Calculated properties

GGA-PBEsol run on cubic Sr2PbZrO6 in Fm-3m finished: unit cell volume (Z = 4) = 582.4 Å³
PET-OMat-S (machine-learned potential) run on orthorhombic Nb6AgPd3 in Amm2 finished: unit cell volume (20 atoms) = 346.9 Å³
r²SCAN run on MgIr2In in Fm-3m finished: unit cell volume (16 atoms) = 251.7 Å³, volume per atom = 15.73 Å³
r²SCAN+SOC run on tetragonal YAu2Si2 in I4/mmm finished: unit cell volume = 182.8 Å³, number of atoms in the cell = 10
r²SCAN run on hexagonal ThMg3 in P63/mmc finished: unit cell volume = 206.6 Å³, number of formula units Z = 2
r²SCAN+rVV10 run on ZnFeAl2Te6 in P1 finished: unit cell volume (80 atoms) = 2278 Å³, volume per atom = 28.47 Å³
r²SCAN+rVV10 run on cubic La3YO in Pm-3m finished: unit cell volume = 137.8 Å³, number of formula units Z = 1
r²SCAN+D4 run on zincblende CuBr finished: unit cell volume = 178.2 Å³, number of atoms in the cell = 8, volume per atom = 22.27 Å³
r²SCAN run on hexagonal SrSc3As3 in P63/mmc finished: unit cell volume = 380.8 Å³, number of atoms in the cell = 14
HSE run on orthorhombic Ta5WNb6 in Immm finished: unit cell volume (24 atoms) = 426.1 Å³
HSE run on monoclinic Zr4Fe2Ni2Bi3Sb in C2 finished: unit cell volume (Z = 2) = 463.9 Å³
GGA-PBEsol run on tetragonal Ru2NiAl in P4/mmm finished: unit cell volume = 50.08 Å³, number of atoms in the cell = 4, volume per atom = 12.52 Å³
LDA run on YSc2InN4 in Pmmm finished: unit cell volume = 96.70 Å³, number of atoms in the cell = 8
LAK run on tetragonal Na2MgSe2 in P-4m2 finished: unit cell volume = 139.1 Å³, number of atoms in the cell = 5
r²SCAN run on K2Ca(SO4)2 in R-3m finished: unit cell volume (hexagonal axes, 39 atoms) = 513.6 Å³
r²SCAN+SOC run on tetragonal VPt in P4/mmm finished: unit cell volume (Z = 1) = 27.94 Å³